| compound | space group | functional | free-carrier plasma frequency [eV] | √⟨v_F²⟩ [×10⁵ m/s] | bulk resistivity × electron mean free path [×10⁻¹⁶ Ω m²] | smallest principal plasma frequency [eV] | largest principal plasma frequency [eV] | ρλ along the most favorable axis [×10⁻¹⁶ Ω m²] |
|---|---|---|---|---|---|---|---|---|
| intermetallic ScRuIrGa | Pmmm, no. 47 | DFT (r2SCAN) | 5.38 | 6.66 | 11.5 | 5.14 | 5.78 | 9.92 |
| strontium titanium ruthenium oxide Sr2TiRuO6 | P4/mmm, no. 123 | DFT (r2SCAN) | 2.41 | 4.79 | 41.9 | 0.57 | 2.93 | 28.6 |
| intermetallic Sr2NiPd3Ga4 | P-4m2, no. 115 | DFT (r2SCAN) | 4.87 | 5.94 | 12.8 | 3.58 | 5.41 | 10.2 |
| magnesium platinum germanide Mg8Pt2Ge | C2/m, no. 12 | DFT (r2SCAN) | 4.77 | 7.43 | 16.8 | 4.28 | 5.48 | 12.5 |
| intermetallic Sc3Au2Zn2 | Cmmm, no. 65 | DFT (r2SCAN) | 4.65 | 4.33 | 10.7 | 3.26 | 5.55 | 8.22 |
| Sr3Au6Ge2Si | P-3m1, no. 164 | DFT (r2SCAN) | 3.58 | 5.74 | 24.1 | 3.15 | 3.77 | 23.2 |
| hafnium nickel silicide HfNiSi3 | Cmmm, no. 65 | DFT (r2SCAN) | 3.45 | 6.25 | 27.4 | 2.31 | 4.01 | 20.5 |
| Ir12In2Si7 | P-6 | DFT (r2SCAN) | 1.50 | 1.90 | 46.5 | 1.41 | 1.54 | 45.2 |
| intermetallic ZrPd4Zn3 | R-3m, no. 166 | DFT (r2SCAN) | 5.23 | 6.21 | 11.3 | 4.58 | 5.53 | 10.3 |
| ScNbPd14 | P4/mmm | DFT (r2SCAN) | 3.72 | 2.88 | 12.5 | 3.27 | 3.92 | 11.7 |
| intermetallic Rh3Pd | P4/mmm, no. 123 | DFT (r2SCAN) | 7.25 | 4.38 | 4.57 | 6.64 | 7.54 | 4.22 |
| intermetallic Mg14ZrCu | Amm2, no. 38 | DFT (r2SCAN) | 3.63 | 5.23 | 21.6 | 2.85 | 4.04 | 18.4 |